C18H12F4I2N2 (space group P-1)
functional: r²SCAN+rVV10
conduction-band effective mass at 18° from [1−10]: 1.2 m0
conduction-band effective mass at 13° from [11−1]: 3.5 m0
conduction-band effective mass at 19° from [111]: 3.9 m0

Ba3CdPtO6 (space group R-3c)
functional: r2SCAN
conduction-band effective mass parallel to the ab plane: 3.6 m0
electron effective mass along c: 2.5 m0

C14H18BrNO3 (space group P-1)
functional: r²SCAN+rVV10
me* at 2° from b: 6.0 m0
electron effective mass along a direction 5° from [001]: 16 m0

C20H10N4O4 (space group Cmce)
functional: r²SCAN+rVV10
electron effective mass along c: 3.0 m0
conduction-band effective mass along b: 3.7 m0

Rb2NiAs2 (space group Cmcm)
functional: r²SCAN+rVV10
me*[100]: 0.15 m0
electron effective mass along c: 0.86 m0
conduction-band effective mass along b: 12 m0

Na3In3HfS8 (space group R-3m)
functional: r2SCAN
conduction-band effective mass parallel to the ab plane: 0.40 m0
electron effective mass along c: 2.2 m0

Ca3Mg2Cu2Sb4 (space group P-3m1)
functional: r²SCAN+rVV10
conduction-band effective mass parallel to the ab plane: 0.25 m0
electron effective mass along c: 2.1 m0

LiAuO2 (space group I4122)
functional: r2SCAN
conduction-band effective mass parallel to the ab plane: 1.7 m0
electron effective mass along c: 0.61 m0

LaCeAsO2 (space group I4mm)
functional: r2SCAN
conduction-band effective mass parallel to the ab plane: 13 m0
electron effective mass along c: 14 m0

Rb2Li2TiSe4 (space group P42/mcm)
functional: r²SCAN+rVV10
conduction-band effective mass parallel to the ab plane: 2.0 m0
electron effective mass along c: 3.2 m0

defect chalcopyrite HgAl2Te4
functional: r²SCAN+rVV10
conduction-band effective mass parallel to the ab plane: 0.26 m0
electron effective mass along c: 0.37 m0

V12O29 (space group P-1)
functional: r²SCAN+U
me*[100]: 0.88 m0

Rb4PdAs2S8 (space group P-1)
functional: r²SCAN+rVV10
electron effective mass m* along a direction tilted 11° from the reciprocal axis a*: 1.0 m0
electron effective mass along a direction 11° from [001]: 3.7 m0
effective mass of electrons (4° from the normal to the a–c plane): 8.4 m0

InGaHfCl6 (space group P312)
functional: r²SCAN+rVV10
conduction-band effective mass parallel to the ab plane: 5.5 m0
electron effective mass along c: 1.2 m0

RbCuPdS5 (space group P21/m)
functional: r2SCAN
me* (9° from [100]): 1.6 m0
conduction-band effective mass along b: 2.3 m0
electron m* at 9° relative to the a–b plane normal: 4.8 m0

barium cerium(IV) phosphate (space group C2/c)
functional: r2SCAN
electron effective mass along c: 34 m0